Computed values

Formula  Space group  Method  Result
FrAuPuSe3  Cmcm  r2SCAN+rVV10  energy above hull 0.0 meV/atom; density 8.23 g/cm³; formation energy with spin-orbit coupling -1.274 eV/atom
Sr3Co2WO9  C2/m  r2SCAN+U  energy above hull 16 meV/atom; density 6.49 g/cm³